[DFT (r2SCAN)] amorphous Si1O1.71N0.19 on Si (remark: a learned potential made the glass; this method failed its lab check): insulator density = 2.292 g/cm³, insulator's optical permittivity = 2.270
[DFT (r2SCAN)] a-La0.8Si0.2O0.97N0.42 deposited on 1L-MoS2 (remark: a learned potential made the glass; this method failed its lab check): insulator density = 5.677 g/cm³, insulator's optical permittivity = 4.624
[DFT (r2SCAN)] a-HfO1.71N0.19 deposited on 4H-SiC (remark: a learned potential made the glass): insulator density = 9.211 g/cm³, insulator's optical permittivity = 4.431
[DFT (r2SCAN)] a-Hf0.7Ti0.3O2 deposited on 4H-SiC (remark: a learned potential made the glass): insulator density = 7.440 g/cm³, insulator's optical permittivity = 4.368
[DFT (r2SCAN)] amorphous Hf0.5Sr0.5O1.09N0.27 on 4H-SiC (remark: a learned potential made the glass): insulator density = 6.482 g/cm³, insulator's optical permittivity = 3.843
[DFT (r2SCAN)] a-Al2Ti2O7 deposited on SiGe (remark: a learned potential made the glass; this method failed its lab check): insulator density = 3.139 g/cm³, insulator's optical permittivity = 3.646
[DFT (r2SCAN)] amorphous Mg0.6Al0.4O1.03N0.11 on GaN (remark: a learned potential made the glass): insulator density = 2.864 g/cm³, insulator's optical permittivity = 2.886